DFT results

Cs4PbU3O12 (space group #229) by r2SCAN -> mean Cs Bader volume 29.1 Å3, mean Pb Bader volume 20.9 Å3, mean U Bader volume 14.5 Å3, mean O Bader volume 14.4 Å3
K4AgCd3F12 (space group #229) by r2SCAN -> mean K Bader volume 21.3 Å3, mean Ag Bader volume 14.4 Å3, mean Cd Bader volume 13.6 Å3, mean F Bader volume 16.3 Å3
Pd5Pt7 (space group #12) by r2SCAN -> mean Pd Bader volume 14.1 Å3, mean Pt Bader volume 16.0 Å3
NaCaFeF6 (space group #150) by r2SCAN+U -> mean Na Bader volume 8.0 Å3, mean Ca Bader volume 12.2 Å3, mean Fe Bader volume 7.2 Å3, mean F Bader volume 16.0 Å3
MgHf2ZrRh4 (space group #166) by r2SCAN -> mean Mg Bader volume 5.5 Å3, mean Hf Bader volume 13.4 Å3, mean Zr Bader volume 12.5 Å3, mean Rh Bader volume 22.5 Å3
Ba2Pd3As2 (space group #14) by r2SCAN+rVV10 -> mean Ba Bader volume 28.0 Å3, mean Pd Bader volume 24.3 Å3, mean As Bader volume 23.2 Å3
Rh4Pt (space group #71) by r2SCAN -> mean Rh Bader volume 13.6 Å3, mean Pt Bader volume 15.6 Å3
SrCuNpS3 (space group #63) by r2SCAN -> mean Sr Bader volume 19.1 Å3, mean Cu Bader volume 13.4 Å3, mean Np Bader volume 20.3 Å3, mean S Bader volume 28.0 Å3
MnPd2 (space group #62) by r2SCAN -> mean Mn Bader volume 11.0 Å3, mean Pd Bader volume 16.8 Å3
NiAu (space group #129) by r2SCAN -> mean Ni Bader volume 10.8 Å3, mean Au Bader volume 17.4 Å3
RbKCaF4 (space group #107) by r2SCAN -> mean Rb Bader volume 26.5 Å3, mean K Bader volume 21.4 Å3, mean Ca Bader volume 11.0 Å3, mean F Bader volume 17.8 Å3
SrAu3In4 (space group P4/mmm) by r2SCAN -> mean Sr Bader volume 20.5 Å3, mean Au Bader volume 28.5 Å3, mean In Bader volume 22.3 Å3
Sr2H3I (space group #164) by r2SCAN -> mean Sr Bader volume 18.9 Å3, mean H Bader volume 12.0 Å3, mean I Bader volume 45.5 Å3
Hf2RhAu (space group #12) by r2SCAN -> mean Hf Bader volume 13.9 Å3, mean Rh Bader volume 22.3 Å3, mean Au Bader volume 25.0 Å3
Mg3AgZn2 (space group Cmmm) by r2SCAN -> mean Mg Bader volume 6.3 Å3, mean Ag Bader volume 30.5 Å3, mean Zn Bader volume 27.9 Å3
Mg5Pt6Ga (space group #71) by r2SCAN -> mean Mg Bader volume 5.1 Å3, mean Pt Bader volume 24.4 Å3, mean Ga Bader volume 11.5 Å3
La2Rh4CuGa3 (space group #115) by r2SCAN -> mean La Bader volume 21.1 Å3, mean Rh Bader volume 21.1 Å3, mean Cu Bader volume 14.5 Å3, mean Ga Bader volume 14.8 Å3
Na2YWO4(PO4) (space group #73) by r2SCAN -> mean Na Bader volume 9.9 Å3, mean Y Bader volume 11.7 Å3, mean W Bader volume 11.8 Å3, mean P Bader volume 2.7 Å3, mean O Bader volume 17.5 Å3
BaAu2GaAl (space group I-4m2) by r2SCAN -> mean Ba Bader volume 26.1 Å3, mean Au Bader volume 31.3 Å3, mean Ga Bader volume 16.9 Å3, mean Al Bader volume 10.6 Å3
Fe2RuGa (space group F-43m) by r2SCAN -> mean Fe Bader volume 11.2 Å3, mean Ru Bader volume 16.7 Å3, mean Ga Bader volume 12.0 Å3
SrCaF5 (space group #123) by r2SCAN -> mean Sr Bader volume 15.2 Å3, mean Ca Bader volume 11.3 Å3, mean F Bader volume 13.0 Å3
RbAgB2Br8 (space group #148) by r2SCAN+rVV10 -> mean Rb Bader volume 27.9 Å3, mean Ag Bader volume 20.5 Å3, mean B Bader volume 4.5 Å3, mean Br Bader volume 33.5 Å3
ZnNiTiO(PO4)2 (space group Pnma) by r2SCAN+U -> mean Zn Bader volume 11.5 Å3, mean Ni Bader volume 8.7 Å3, mean Ti Bader volume 7.0 Å3, mean P Bader volume 2.8 Å3, mean O Bader volume 14.5 Å3
BaCuCo2Cl8 (space group #2) by r2SCAN+U+rVV10 -> mean Ba Bader volume 27.9 Å3, mean Cu Bader volume 10.4 Å3, mean Co Bader volume 12.5 Å3, mean Cl Bader volume 27.2 Å3
Zr2Ru5Si3 (space group #36) by r2SCAN -> mean Zr Bader volume 12.7 Å3, mean Ru Bader volume 17.5 Å3, mean Si Bader volume 11.8 Å3
Sr3BrCl5 (space group #12) by r2SCAN+rVV10 -> mean Sr Bader volume 19.2 Å3, mean Br Bader volume 45.3 Å3, mean Cl Bader volume 38.9 Å3
Cs4CuSb2Br12 (space group #12) by r2SCAN+U+rVV10 -> mean Cs Bader volume 37.9 Å3, mean Cu Bader volume 12.4 Å3, mean Sb Bader volume 19.3 Å3, mean Br Bader volume 36.6 Å3
Fr2TlCuBr6 (space group #225) by r2SCAN+rVV10 -> mean Fr Bader volume 40.8 Å3, mean Tl Bader volume 21.7 Å3, mean Cu Bader volume 12.0 Å3, mean Br Bader volume 34.4 Å3
HfPdSn (space group #186) by r2SCAN -> mean Hf Bader volume 15.5 Å3, mean Pd Bader volume 21.7 Å3, mean Sn Bader volume 22.7 Å3
K2CdTl3 (space group #8) by r2SCAN -> mean K Bader volume 23.4 Å3, mean Cd Bader volume 34.8 Å3, mean Tl Bader volume 39.9 Å3
Sc4SnGeC (space group Cmcm) by r2SCAN -> mean Sc Bader volume 11.8 Å3, mean Sn Bader volume 40.4 Å3, mean Ge Bader volume 37.0 Å3, mean C Bader volume 16.1 Å3
Cs2GaSb2 (space group Pnma) by r2SCAN+rVV10 -> mean Cs Bader volume 41.2 Å3, mean Ga Bader volume 25.8 Å3, mean Sb Bader volume 50.5 Å3